First-principles data

At the r²SCAN level, NiRh2Sn4 (R-3m) shows a real part of the dielectric function at 633 nm of 0.73 and an imaginary part of the dielectric function at 633 nm of 15. At the r²SCAN level, Hf4CuAlN2 (P-6m2) shows a real part of the dielectric function at 633 nm of 0.39 and an imaginary part of the dielectric function at 633 nm of 13.